We ran r2SCAN meta-GGA on Ra3(AsO4)2 [R-3m] and found that its mean Bader charge (Ra) is 1.69 e, its mean Bader charge (As) is 2.77 e and its mean Bader charge (O) is -1.32 e. We ran r2SCAN meta-GGA on tetragonal InAgCa$_2$ [P4/mmm, No. 123] and found that its mean Bader charge (Ca) is 1.32 e, its mean Bader charge (Ag) is -1.23 e and its mean Bader charge (In) is -1.41 e. We ran r2SCAN+U+rVV10 on monoclinic CrScCl$_6$ [C2, No. 5] and found that its mean Bader charge (Sc) is 2.01 e, its mean Bader charge (Cr) is 1.66 e and its mean Bader charge (Cl) is -0.61 e. When orthorhombic CdAgK$_2$Cl$_5$ [Cmc2$_1$, No. 36] is calculated with r2SCAN+rVV10, the mean Bader charge (K) is 0.86 e, the mean Bader charge (Ag) is 0.56 e, the mean Bader charge (Cd) is 1.22 e and the mean Bader charge (Cl) is -0.70 e. We ran r2SCAN meta-GGA on orthorhombic RhNi$_3$Fe [Cmcm, No. 63] and found that its mean Bader charge (Fe) is 0.54 e, its mean Bader charge (Ni) is -0.02 e and its mean Bader charge (Rh) is -0.48 e. When tetragonal ZnPt$_4$Ca$_2$Si$_3$ [P-4m2, No. 115] is calculated with r2SCAN meta-GGA, the mean Bader charge (Ca) is 1.45 e, the mean Bader charge (Pt) is -1.52 e, the mean Bader charge (Zn) is 0.44 e and the mean Bader charge (Si) is 0.91 e. We ran r2SCAN+U on trigonal CrSr$_3$Sb$_2$O$_9$ [P-3m1, No. 164] and found that its mean Bader charge (Sr) is 1.64 e, its mean Bader charge (Cr) is 1.83 e, its mean Bader charge (Sb) is 2.85 e and its mean Bader charge (O) is -1.39 e. When Sc3MgCo2 [P4/mmm] is calculated with r2SCAN meta-GGA, the mean Bader charge (Sc) is 1.32 e, the mean Bader charge (Mg) is -0.01 e and the mean Bader charge (Co) is -1.98 e. When orthorhombic Rh$_2$PtTe$_2$ [Ibam, No. 72] is calculated with r2SCAN meta-GGA, the mean Bader charge (Pt) is -0.46 e, the mean Bader charge (Rh) is -0.16 e and the mean Bader charge (Te) is 0.39 e. When C16H13BrN2O3 [Cc] is calculated with r2SCAN+rVV10, the mean Bader charge (C) is 0.18 e, the mean Bader charge (H) is 0.20 e, the mean Bader charge (O) is -1.21 e, the mean Bader charge (N) is -0.84 e and the mean Bader charge (Br) is -0.09 e. We ran r2SCAN+U on Li3Mn(PO4)2 [C2/c] and found that its mean Bader charge (Li) is 0.91 e, its mean Bader charge (Mn) is 1.93 e, its mean Bader charge (P) is 3.87 e and its mean Bader charge (O) is -1.55 e. When Cu5Si2S7 [C2] is calculated with r2SCAN meta-GGA, the mean Bader charge (Cu) is 0.58 e, the mean Bader charge (Si) is 2.59 e and the mean Bader charge (S) is -1.15 e. When tetragonal Pd$_5$SbTe [P4/mmm, No. 123] is calculated with r2SCAN meta-GGA, the mean Bader charge (Pd) is -0.16 e, the mean Bader charge (Sb) is 0.56 e and the mean Bader charge (Te) is 0.24 e. We ran r2SCAN meta-GGA on monoclinic MoNdBO$_6$ [P2$_1$/c, No. 14] and found that its mean Bader charge (Nd) is 2.35 e, its mean Bader charge (Mo) is 2.77 e, its mean Bader charge (B) is 2.44 e and its mean Bader charge (O) is -1.26 e. When LaMg5In7 [Imm2] is calculated with r2SCAN meta-GGA, the mean Bader charge (La) is 1.36 e, the mean Bader charge (Mg) is 1.42 e and the mean Bader charge (In) is -1.21 e. When orthorhombic CuLaRaTe$_3$ [Cmcm, No. 63] is calculated with r2SCAN+rVV10, the mean Bader charge (Ra) is 1.45 e, the mean Bader charge (La) is 1.72 e, the mean Bader charge (Cu) is 0.16 e and the mean Bader charge (Te) is -1.11 e. When rhombohedral GaC$_3$NH$_{12}$ [R3m, No. 160] is calculated with r2SCAN+rVV10, the mean Bader charge (N) is -1.14 e, the mean Bader charge (H) is -0.07 e, the mean Bader charge (Ga) is 1.17 e and the mean Bader charge (C) is 0.28 e. When rhombohedral RhBi$_2$AgO$_6$ [R3, No. 146] is calculated with r2SCAN meta-GGA, the mean Bader charge (Ag) is 0.68 e, the mean Bader charge (Bi) is 2.14 e, the mean Bader charge (Rh) is 1.51 e and the mean Bader charge (O) is -1.08 e. We ran r2SCAN+rVV10 on orthorhombic C$_4$H$_{11}$NO$_2$S [Pmn2$_1$, No. 31] and found that its mean Bader charge (C) is -0.04 e, its mean Bader charge (H) is 0.12 e, its mean Bader charge (O) is -1.40 e, its mean Bader charge (N) is -1.46 e and its mean Bader charge (S) is 3.11 e. When monoclinic ThCeCa$_2$P$_4$ [P2/m, No. 10] is calculated with r2SCAN+rVV10, the mean Bader charge (Ca) is 1.46 e, the mean Bader charge (Ce) is 1.73 e, the mean Bader charge (Th) is 2.08 e and the mean Bader charge (P) is -1.68 e. We ran r2SCAN meta-GGA on monoclinic Zn$_4$Mg$_5$Ba$_2$ [C2/m, No. 12] and found that its mean Bader charge (Ba) is 1.17 e, its mean Bader charge (Mg) is 1.03 e and its mean Bader charge (Zn) is -1.87 e. When orthorhombic Cu$_2$Rh$_4$B$_3$ [Amm2, No. 38] is calculated with r2SCAN meta-GGA, the mean Bader charge (Rh) is -0.19 e, the mean Bader charge (Cu) is 0.12 e and the mean Bader charge (B) is 0.18 e. We ran r2SCAN meta-GGA on orthorhombic AuZr$_2$N [Cmcm, No. 63] and found that its mean Bader charge (Zr) is 1.65 e, its mean Bader charge (Au) is -1.31 e and its mean Bader charge (N) is -1.99 e. When tetragonal RhSrC$_2$ [P4$_1$, No. 76] is calculated with r2SCAN meta-GGA, the mean Bader charge (Sr) is 1.46 e, the mean Bader charge (Rh) is -0.05 e and the mean Bader charge (C) is -0.71 e. We ran r2SCAN meta-GGA on orthorhombic Pt$_2$Rh$_3$W$_3$ [Pmmm, No. 47] and found that its mean Bader charge (W) is 0.91 e, its mean Bader charge (Rh) is -0.33 e and its mean Bader charge (Pt) is -0.86 e. We ran r2SCAN meta-GGA on monoclinic NaZnSO$_4$F [C2/c, No. 15] and found that its mean Bader charge (Na) is 0.91 e, its mean Bader charge (Zn) is 1.51 e, its mean Bader charge (S) is 4.07 e, its mean Bader charge (O) is -1.43 e and its mean Bader charge (F) is -0.78 e. When monoclinic ScCuTlSe$_3$ [P2$_1$/m, No. 11] is calculated with r2SCAN+rVV10, the mean Bader charge (Tl) is 0.63 e, the mean Bader charge (Cu) is 0.40 e, the mean Bader charge (Sc) is 1.77 e and the mean Bader charge (Se) is -0.93 e. When triclinic RuCaO$_4$ [P-1, No. 2] is calculated with r2SCAN meta-GGA, the mean Bader charge (Ca) is 1.65 e, the mean Bader charge (Ru) is 2.19 e and the mean Bader charge (O) is -0.96 e. When orthorhombic AlWZr [Imma, No. 74] is calculated with r2SCAN meta-GGA, the mean Bader charge (Zr) is 1.34 e, the mean Bader charge (W) is -2.33 e and the mean Bader charge (Al) is 0.99 e. We ran r2SCAN meta-GGA on tetragonal GaAu$_4$La$_2$Si$_3$ [P-4m2, No. 115] and found that its mean Bader charge (La) is 1.63 e, its mean Bader charge (Au) is -1.14 e, its mean Bader charge (Ga) is 0.39 e and its mean Bader charge (Si) is 0.31 e. When monoclinic GaNaS$_3$ [P2$_1$, No. 4] is calculated with r2SCAN meta-GGA, the mean Bader charge (Na) is 0.87 e, the mean Bader charge (Ga) is 1.29 e and the mean Bader charge (S) is -0.72 e. When orthorhombic W$_3$V$_{13}$ [Amm2, No. 38] is calculated with r2SCAN meta-GGA, the mean Bader charge (V) is 0.25 e and the mean Bader charge (W) is -1.08 e.